* CrTlCl3 (#62): r2SCAN+U+rVV10 formation energy -1.29 eV per atom
* IrBaAs (#198): r2SCAN+rVV10 formation energy -0.91 eV per atom
* CdHgS2 (P-4m2): DFT-LDA formation energy -0.49 eV per atom
* SnCu2Li (#194): DFT (PBE) formation energy -0.19 eV per atom
* LaMgAlS4 (Ama2): DFT (PBEsol) formation energy -1.59 eV per atom
* BeLu3B5 (#189): r2SCAN meta-GGA formation energy -0.61 eV per atom
* PtThP (#187): DFT (PBEsol) formation energy -1.41 eV per atom
* Sn2P2BrCl (P21): r2SCAN+rVV10 formation energy -0.48 eV per atom
* WTaN (#156): r2SCAN meta-GGA formation energy -0.37 eV per atom
* Zn2SSe (#156): PBE+D3 formation energy -0.82 eV per atom
* HfZrO4 (hafnium zirconate) (#7): DFT (PBE) formation energy -3.49 eV per atom
* Pt4Ti3Sb4 (#215): r2SCAN meta-GGA formation energy -0.84 eV per atom
* Mo2ClF5 (#109): r2SCAN+U formation energy -2.51 eV per atom
* RhScPr2O6 (#26): r2SCAN meta-GGA formation energy -3.04 eV per atom
* Co3Na2Sb2O7 (#143): r2SCAN+U formation energy -1.45 eV per atom
* Al2PSb (#115): DFT (PBE) formation energy -0.32 eV per atom
* HgBaSbP (#129): r2SCAN+rVV10 formation energy -0.62 eV per atom
* AlRuNaH6 (#216): r2SCAN meta-GGA formation energy -0.15 eV per atom
* ThO (thorium(II) oxide) (#225): DFT (PBE) formation energy -2.61 eV per atom
* RbB3O5 (rubidium triborate) (#19), nonmagnetic calculation: r2SCAN+rVV10 formation energy -2.62 eV per atom
* TaCo2Te2 (#62): r2SCAN+rVV10 formation energy -0.25 eV per atom
* TaTi2 (#191): DFT (PBEsol) formation energy 0.08 eV per atom
* BiPdCs2As (#40): r2SCAN meta-GGA formation energy -0.57 eV per atom
* La2NiPtO6 (R-3): r2SCAN meta-GGA formation energy -2.37 eV per atom